Simulation summary

Y$_{3}$PtIn$_{3}$Sn$_{2}$(10-10) (No. 189), 6.5 Å slab
functional: DFT-PBEsol
density of states within about 0.2 eV of the Fermi energy: 0.508 states/eV per atom